Calculated properties

Cu<sub>2</sub>In<sub>2</sub>MgS<sub>5</sub> (#8) | DFT-PBEsol | unit cell volume: 423.2 Å³ | number of atoms in the cell: 20
InAlS3 (R3m) | r2SCAN+D3(BJ) | unit cell volume (hexagonal axes): 326.5 Å³ | number of atoms in the cell: 15